Calculated properties

Q: What does r2SCAN give for monoclinic La2Pd2Al (space group C2/c)?
A: The mass density is 7.40 g/cm³, the energy relative to the most stable decomposition products is 16 meV atom⁻¹, the energy of cohesion is 4.76 eV/atom and the total DOS at the Fermi energy is 0.64 per eV per atom.

Task: estimate the DD-RSH-CAM result for interstitial H in La4SiO8 (space group Pnma).
Answer: (+/-) CTL above the VBM 4.47 eV and (+/-) CTL below the CBM 2.59 eV

Q: What does r2SCAN give for Ba2Zn2Ga (space group C2/m)?
A: The elastic tensor component C11 is 47.9 GPa, the elastic tensor component C12 is 24.9 GPa, the elastic tensor component C13 is 11.5 GPa, the elastic tensor component C22 is 34.2 GPa, the elastic tensor component C23 is 15.3 GPa and the elastic tensor component C33 is 45.1 GPa.

Task: estimate the r²SCAN+rVV10 result for Se-P-Te glass (10 at.% P and 10 at.% Te, balance Se) (remark: a learned potential made the glass).
Answer: electronic contribution to the dielectric constant 8.77 and static permittivity ε_s 14.0

Q: What does r2SCAN give for rhombohedral NaTlO2 (space group R-3m)?
A: The elastic tensor component C11 is 179 GPa, the elastic tensor component C12 is 79.6 GPa, the elastic tensor component C13 is 46.1 GPa, the elastic tensor component C33 is 121 GPa, the elastic tensor component C44 is 36.9 GPa and the elastic tensor component C14 is -8.7 GPa.

Task: estimate the LDA result for rhombohedral NaSc7Hf2N10 (space group R3m).
Answer: bulk modulus K 196 GPa

Q: What does HSE06 give for tetragonal CsCuBr3 (space group I4/mmm) (+0.8% uniaxial strain along [001])?
A: The average lateral strain is -0.099 %.

Task: estimate the HSE06 result for rhombohedral TlSmSe2 (space group R-3m).
Answer: intrinsic thermopower at 900 K with a scattering rate proportional to the density of states 900 μV K⁻¹

Q: What does r2SCAN give for Sr2Ru2As2N (space group C2/m)?
A: The principal component of the electric field gradient at the nitrogen site is -1.73 ×10²¹ V/m², the η of the EFG at N is 0.63, the magnitude of the N quadrupole coupling constant is 0.857 MHz and the highest ν_NQR(N) is 0.778 MHz.

Task: estimate the phonons at Γ and the response to a field (r²SCAN+rVV10) result for tetragonal MgGa2Te4 (space group I-4).
Answer: low-frequency dielectric constant used as input to AMSET 10.3 and effective polar-optical-phonon (POP) energy 25 meV

Q: What does HSE06 with spin-orbit coupling give for orthorhombic Cd4P2I3 (space group Pbca) (on the r2SCAN+rVV10 structure)?
A: The theoretical smallest valence-to-conduction band separation at the same k-point is 2.35 eV.

Q: What does r2SCAN give for hexagonal Mn3Al9Ge (space group P63/mmc)?
A: The principal component of the electric field gradient at the manganese site is 1.85 ×10²¹ V/m², the η of the EFG at Mn is 0.83, the magnitude of the Mn quadrupole coupling constant is 14.7 MHz, the highest ν_NQR(Mn) is 4.00 MHz, the principal component of the electric field gradient at the germanium site is -13.4 ×10²¹ V/m² and the η of the EFG at Ge is 0.00.

Q: What does r²SCAN+rVV10 give for monoclinic C6H8N10 (space group P21/c)?
A: The C 2p electron count per atom (filled states) is 1.9, the DOS-weighted average of E − E_VBM over occupied C 2p states is -5.91 eV, the H 1s electron count per atom (filled states) is 0.5, the DOS-weighted average of E − E_VBM over occupied H 1s states is -7.26 eV, the N 2p electron count per atom (filled states) is 3.9 and the DOS-weighted average of E − E_VBM over occupied N 2p states is -4.05 eV.

Task: estimate the r²SCAN+rVV10 result for the R3m GeTe(11-20)/R-3m Sb2Te2Se(0001) interface.
Answer: interfacial work of separation 0.308 J/m², shortest distance across the interface 3.43 Å and interfacial dipole shift 0.0750 eV

Q: What does HSE06+D3(BJ) give for trigonal ordered HfPtS1.5Se2.5 (space group P3m1) (at 8 GPa)?
A: The theoretical energy band gap is 0.00 eV.

Task: estimate the r²SCAN+rVV10 shifted to the HSE06 gap result for C14H10O8 (space group C2/c).
Answer: theoretical energy difference ΔE (absorption onset minus band gap) 0.11 eV, α at 589 nm (direct transitions only) 0.81 per μm and ideal solar cell efficiency η (thickness L = 0.5 μm, direct absorption) 18.5 %